DFT results

When CaV3O(PO4)3 (P21) is calculated with r2SCAN+U, the electrons per atom (filled shells, V 3d) is 3.1, the band centre from the valence band top (filled shells, V 3d) is -2.73 eV, the electrons per atom (filled shells, P 3p) is 1.0, the band centre from the valence band top (filled shells, P 3p) is -7.37 eV, the electrons per atom (filled shells, O 2p) is 5.1 and the band centre from the valence band top (filled shells, O 2p) is -5.07 eV.

We ran DFT-r2SCAN on Ir6TaSc5 (Immm, orthorhombic) and found that its electrons per atom (filled shells, Sc 3d) is 1.9, its band centre from the Fermi level (filled shells, Sc 3d) is -3.17 eV, its electrons per atom (filled shells, Ta 5d) is 3.8, its band centre from the Fermi level (filled shells, Ta 5d) is -4.05 eV, its electrons per atom (filled shells, Ir 5d) is 8.0 and its band centre from the Fermi level (filled shells, Ir 5d) is -3.39 eV.

We ran DFT-r2SCAN on Co4YCaGe4 (P4/mmm, tetragonal) and found that its electrons per atom (filled shells, Ge 4p) is 3.2 and its band centre from the Fermi level (filled shells, Ge 4p) is -3.52 eV.

When Sn2LiKCl6 (P1, triclinic) is calculated with r2SCAN+rVV10, the electrons per atom (filled shells, K 3p) is 6.0, the band centre from the valence band top (filled shells, K 3p) is -12.32 eV, the electrons per atom (filled shells, Sn 5s) is 1.8, the band centre from the valence band top (filled shells, Sn 5s) is -4.36 eV, the electrons per atom (filled shells, Sn 5p) is 1.4 and the electrons per atom (filled shells, Cl 3p) is 5.5.

We ran DFT-r2SCAN on PdNi3TiZrHfAs4 (Pm, monoclinic) and found that its electrons per atom (filled shells, Ni 3d) is 8.9, its band centre from the Fermi level (filled shells, Ni 3d) is -2.22 eV, its electrons per atom (filled shells, Pd 4d) is 9.1, its band centre from the Fermi level (filled shells, Pd 4d) is -4.20 eV, its electrons per atom (filled shells, As 4s) is 1.6 and its band centre from the Fermi level (filled shells, As 4s) is -12.20 eV.

We ran DFT-r2SCAN on V2ScYO8 (I-4m2, tetragonal) and found that its electrons per atom (filled shells, O 2p) is 4.8 and its band centre from the valence band top (filled shells, O 2p) is -2.06 eV.

When LaSe3 (Cmcm) is calculated with r2SCAN+rVV10, the electrons per atom (filled shells, La 5d) is 2.0, the electrons per atom (filled shells, La 4f) is 0.2, the band centre from the Fermi level (filled shells, La 4f) is -1.52 eV, the electrons per atom (filled shells, Se 4p) is 4.3 and the band centre from the Fermi level (filled shells, Se 4p) is -2.44 eV.

When Sr2IrGa6 (P-3m1) is calculated with DFT-r2SCAN, the electrons per atom (filled shells, Ir 5d) is 8.1, the band centre from the Fermi level (filled shells, Ir 5d) is -2.73 eV, the electrons per atom (filled shells, Ga 4s) is 1.2, the band centre from the Fermi level (filled shells, Ga 4s) is -6.23 eV, the electrons per atom (filled shells, Ga 4p) is 2.2 and the band centre from the Fermi level (filled shells, Ga 4p) is -3.14 eV.

When Hg2SnBr8 (C2/m) is calculated with r2SCAN+rVV10, the electrons per atom (filled shells, Hg 5d) is 9.9, the band centre from the valence band top (filled shells, Hg 5d) is -5.95 eV, the electrons per atom (filled shells, Sn 5s) is 1.2, the band centre from the valence band top (filled shells, Sn 5s) is -7.98 eV, the electrons per atom (filled shells, Sn 5p) is 1.9 and the electrons per atom (filled shells, Br 4p) is 5.4.

We ran DFT-r2SCAN on Rh2PrGe2 (I4/mmm, tetragonal) and found that its electrons per atom (filled shells, Ge 4p) is 2.8 and its band centre from the Fermi level (filled shells, Ge 4p) is -3.73 eV.

When ScKSe2 (R-3m, rhombohedral) is calculated with r2SCAN+rVV10, the electrons per atom (filled shells, K 3p) is 6.0, the band centre from the valence band top (filled shells, K 3p) is -13.58 eV, the electrons per atom (filled shells, Sc 3d) is 1.6, the electrons per atom (filled shells, Se 4p) is 5.0 and the band centre from the valence band top (filled shells, Se 4p) is -1.98 eV.

When Ag3SbSe2S2 (C2, monoclinic) is calculated with r2SCAN+rVV10, the electrons per atom (filled shells, Ag 4d) is 9.8, the band centre from the valence band top (filled shells, Ag 4d) is -3.44 eV, the electrons per atom (filled shells, Sb 5s) is 1.5, the band centre from the valence band top (filled shells, Sb 5s) is -10.75 eV, the electrons per atom (filled shells, Sb 5p) is 2.5 and the electrons per atom (filled shells, Se 4p) is 4.6.

When CoPtSb6 (C2/m) is calculated with r2SCAN+rVV10, the electrons per atom (filled shells, Co 3d) is 8.0, the band centre from the Fermi level (filled shells, Co 3d) is -2.37 eV, the electrons per atom (filled shells, Pt 5d) is 8.9, the band centre from the Fermi level (filled shells, Pt 5d) is -4.74 eV, the electrons per atom (filled shells, Sb 5s) is 1.7 and the band centre from the Fermi level (filled shells, Sb 5s) is -9.97 eV.

When GaAgCu14 (Amm2, orthorhombic) is calculated with DFT-r2SCAN, the electrons per atom (filled shells, Ga 4p) is 2.9 and the band centre from the Fermi level (filled shells, Ga 4p) is -4.21 eV.

When NiSbP (P213, cubic) is calculated with DFT-r2SCAN, the electrons per atom (filled shells, Ni 3d) is 8.8, the band centre from the Fermi level (filled shells, Ni 3d) is -2.63 eV, the electrons per atom (filled shells, Sb 5s) is 1.7, the band centre from the Fermi level (filled shells, Sb 5s) is -9.31 eV, the electrons per atom (filled shells, Sb 5p) is 3.1 and the band centre from the Fermi level (filled shells, Sb 5p) is -3.74 eV.

When colusite TiCu13Sb3S16 is calculated with DFT-r2SCAN, the electrons per atom (filled shells, Cu 3d) is 9.7, the band centre from the valence band top (filled shells, Cu 3d) is -2.21 eV, the electrons per atom (filled shells, Ti 3d) is 3.0, the band centre from the valence band top (filled shells, Ti 3d) is -3.08 eV, the electrons per atom (filled shells, Sb 5s) is 1.5 and the band centre from the valence band top (filled shells, Sb 5s) is -10.97 eV.